Calculated properties

When AlAu5Sr2 [I4mm] is calculated with r²SCAN, the computed band gap is 0.00 eV. When Ra2In2O5 [Ima2] is calculated with HSE06, the computed band gap is 1.89 eV. We ran HSE06 on RbKO2 [Imm2] and found that its computed band gap is 3.54 eV. We ran GGA-PBEsol on MgCd2Be2Te5 [I-4m2] (+3.38% shear strain between [001] and [110]) and found that its computed band gap is 1.52 eV. When tetragonal lanthanum oxychloride [P4/nmm] is calculated with B3LYP, the computed band gap is 6.17 eV. We ran HSE06 on InScSe2 [R-3m] and found that its computed band gap is 0.49 eV. We ran r2SCAN+rVV10 on Sm4H4O21Se4 [P1] (remark: 4f levels left out) and found that its computed band gap is 3.05 eV. We ran HSE06 on Zr6FeBr14 [Cmce] and found that its computed band gap is 2.12 eV.